Cd1 Te1; HSE06+D3; formation energy -0.47 eV/atom [measured: formation enthalpy = -92.47 kJ/mol]
Ag1 Ca1 La1 Si3 (Fmmm); r2SCAN meta-GGA; quadrupole coupling size (La) 9.09 MHz; highest NQR line (La) 1.88 MHz; field gradient Vzz (Ag) 12.6 ×10²¹ V/m²; field gradient's asymmetry (Ag) 0.15
Cl2 Co1 O2 Sr2 (I4/mmm); r²SCAN+U; formation energy -2.50 eV/atom
C7 Y4 (P2_1/c); HSE06+SOC; undoped Seebeck coefficient with scattering by density of states (600 K) 579 μV/K; undoped Seebeck coefficient with scattering by density of states (900 K) 286 μV/K
Co2 Mn1 Zn1 (P4/mmm); r2SCAN meta-GGA; quadrupole coupling size (Co) 26.1 MHz; highest NQR line (Co) 5.59 MHz; field gradient Vzz (Zn) -1.55 ×10²¹ V/m²; field gradient's asymmetry (Zn) 0.00; quadrupole coupling size (Zn) 4.59 MHz; highest NQR line (Zn) 1.38 MHz
orthorhombic La2TiO5; r²SCAN shifted to the HSE06 gap; refractive index at 589 nm (along a) 2.03; refractive index at 589 nm (along b) 2.04; refractive index at 589 nm (along c) 2.04
F6 Li1 Pt1 (R-3); HSE06 hybrid DFT; calculated band gap 1.28 eV
C12H12FeO6 (P2_1/c); r²SCAN+rVV10; mean Bader charge (Fe) 1.66 e; mean Bader charge (H) 0.26 e; mean Bader charge (C) 0.24 e; mean Bader charge (O) -1.28 e
Al1 Ba1 Ga1 Zn2 (I4mm); r2SCAN meta-GGA; nearest neighbours (Zn–Al) 2.64 Å; nearest neighbours (Zn–Ga) 2.65 Å; nearest neighbours (Ba–Ga) 3.47 Å
Au1 I4 Na1 O12 (P1), F_O, site 1a at 0.85 0.34 0.55; r²SCAN with HSE06 band edges; zero phonon line (hole capture at charge 0) 2.60 eV; relaxation energy (hole capture at charge 0) 0.89 eV; mean phonon energy (hole capture at charge 0) 64 meV; classical barrier to nonradiative capture (hole capture at charge 0) 0.82 eV; emission peak if radiative (hole capture at charge 0) 1.71 eV; emission width at 300 K (hole capture at charge 0) 0.61 eV
Y3Ni4In4 (Immm); r2SCAN meta-GGA; resistivity times mean free path along worst axis 25.1 ×10⁻¹⁶ Ω m²
ZnBe2Te3 (Cmc21), temperature: 300; r²SCAN+rVV10; lattice thermal conductivity in its best direction at 300 K by the Boltzmann equation in r2SCAN 19.75 W/(m K); mean lattice thermal conductivity with one isotope of each element at 300 K by the Boltzmann equation in r2SCAN 20.07 W/(m K); share of the heat-carrying phonons' scattering that is by four-phonon collisions at 300 K by the Boltzmann equation in r2SCAN 7.2 %; free path beyond which half of the heat is carried at 300 K by the Boltzmann equation in r2SCAN 216.6 nm; lattice thermal conductivity along a at 300 K by the Boltzmann equation in r2SCAN 17.57 W/(m K); lattice thermal conductivity along b at 300 K by the Boltzmann equation in r2SCAN 18.35 W/(m K)
Ag1 C6 F5 (Cmcm), Va_C, site 4c at 0 0.4 0.25; r²SCAN+rVV10 with HSE06 band edges (remark: further charges may be stable); transition level above valence band (0/-1) 2.12 eV; transition level below conduction band (0/-1) 1.88 eV; transition level above valence band (-1/-2) 3.54 eV; transition level below conduction band (-1/-2) 0.45 eV
Hf1 Ni1 Ru1 Si2 (I-4m2); HSE06 hybrid DFT; calculated band gap 0.00 eV
Bi1 Se1 Te1 (C2/m); HSE06+SOC; undoped Seebeck coefficient (300 K) 49 μV/K; undoped Seebeck coefficient (600 K) 36 μV/K; undoped Seebeck coefficient (900 K) 3 μV/K
spinel CdAl2Se4; PBEsol, with the gap widened to HSE06's; electronic permittivity with the gap widened to HSE06's 6.9; static permittivity with the gap widened to HSE06's 11.7